Simulation summary

DFT-r2SCAN predicts that KPtAgH6 [P312] has a hole mass (in the ab plane) of 0.50 m_e and a hole mass (along c) of 3.8 m_e. r2SCAN+rVV10 gives KCeAgSe3 [P21/m] a hole mass (along b) of 0.47 m_e and a hole mass (at 3° from a) of 23 m_e. r2SCAN+rVV10 gives C2H6BiN9OS [P-1] a hole mass (at 7° from [1−10]) of 1.8 m_e, a hole mass (at 18° from [110]) of 5.0 m_e and a hole mass (at 16° from the normal to the ab plane) of 8.2 m_e. r2SCAN+U predicts that CoTiV4O12 [C2] has a hole mass (along b) of 4.7 m_e, a hole mass (at 5° from a) of 15 m_e and a hole mass (at 5° from the normal to the ab plane) of 27 m_e. r2SCAN+rVV10 predicts that Cs2Cu2PdBr6 [C2/m] has a hole mass (along b) of 2.5 m_e, a hole mass (at 8° from a) of 4.7 m_e and a hole mass (at 8° from the normal to the ab plane) of 28 m_e. r2SCAN+rVV10 predicts that C10H12BrNO3S [P21] has a hole mass (at 2° from [10−1]) of 2.5 m_e, a hole mass (along b) of 4.3 m_e and a hole mass (at 29° from the normal to the bc plane) of 43 m_e. r2SCAN+rVV10 gives C14H16FN5O3 [P-1] a hole mass (along [01−1]) of 4.0 m_e, a hole mass (at 26° from [1−1−1]) of 13 m_e and a hole mass (at 19° from [111]) of 29 m_e. r2SCAN+rVV10 gives C13H10ClI2N [C2/c] a hole mass (at 19° from c) of 1.1 m_e and a hole mass (at 19° from the normal to the bc plane) of 8.0 m_e. r2SCAN+U+rVV10 gives MnH2F6 [C2/c] a hole mass (along b) of 11 m_e, a hole mass (along a) of 11 m_e and a hole mass (normal to the ab plane) of 17 m_e. r2SCAN+U gives CaMnO(BO3) [Pnma] a hole mass (along c) of 1.6 m_e, a hole mass (along b) of 2.1 m_e and a hole mass (along a) of 5.4 m_e. DFT-r2SCAN gives BaNbO2N [P4mm] a hole mass (in the ab plane) of 6.0 m_e and a hole mass (along c) of 0.28 m_e. r2SCAN+U gives CoGe2F6 [C2/c] a hole mass (at 4° from a) of 5.3 m_e, a hole mass (at 4° from the normal to the ab plane) of 8.8 m_e and a hole mass (along b) of 12 m_e. DFT-r2SCAN predicts that barium gallate [Cmc21] has a hole mass (along a) of 15 m_e, a hole mass (along c) of 23 m_e and a hole mass (along b) of 46 m_e. r2SCAN+rVV10 predicts that CaNp2Cl8 [C2/m] has a hole mass (along b) of 3.5 m_e. DFT-r2SCAN predicts that Li3SmAs2 [P-3m1] has a hole mass (in the ab plane) of 1.1 m_e and a hole mass (along c) of 0.13 m_e. r2SCAN+rVV10 gives ordered CsLaTe1.5S0.5 [P3m1] a hole mass (in the ab plane) of 0.67 m_e.